{"compound": "Ba2O5Se", "space_group": "No. 42", "method": "HSE", "computed energy band gap [eV]": 4.37}
{"compound": "Ba2MnO6Rh", "space_group": "No. 225", "method": "HSE", "computed energy band gap [eV]": 0.00}
{"compound": "C12H12ClN3O5", "space_group": "P-1", "method": "HSE", "computed energy band gap [eV]": 2.80}
{"compound": "BaCrO6Os", "space_group": "No. 149", "method": "HSE", "computed energy band gap [eV]": 1.02}
{"compound": "C18H10Cl2N2O4", "space_group": "No. 14", "system": "at 4.5 gigapascals", "method": "PBEsol+D3", "computed energy band gap [eV]": 0.00}
{"compound": "Y2Ru2Zn2C", "space_group": "C2/m", "method": "r²SCAN", "computed energy band gap [eV]": 0.00}
{"compound": "Ti2Ni4ZnAl", "space_group": "P-3m1", "system": "on the lattice of Hf2Ni4ZnAl", "method": "WC", "computed energy band gap [eV]": 0.00}
{"compound": "C6H8O2", "space_group": "No. 15", "method": "HSE06+D3(BJ)", "computed energy band gap [eV]": 3.56}
{"compound": "Mg2NbN3", "space_group": "C2/c", "method": "DD-r2SCANH with spin-orbit coupling", "computed energy band gap [eV]": 2.71}
{"compound": "SnSe", "space_group": "P4/nmm", "method": "HSEsol", "computed energy band gap [eV]": 0.37, "expt.": "SnSe (Pnma): band gap 0.9 eV (indirect)"}
{"compound": "NOF", "space_group": "P212121", "method": "vdW-DF3-opt2", "computed energy band gap [eV]": 3.01}
{"compound": "C24H30F8N2O6", "space_group": "No. 2", "method": "HSE", "computed energy band gap [eV]": 5.10}